formula, case, theory, remark, binding energy Eb (positive if bound) for Si_Hf× + V_Hf′′ → (Si_Hf–V_Hf)′′ [eV]
ferroelectric orthorhombic HfO₂, (Si_Hf + V_Hf) complex, HSE06, the host may rearrange around Si_Hf–v_Hf(-2); v_Hf can rearrange into a lower defect, 1.24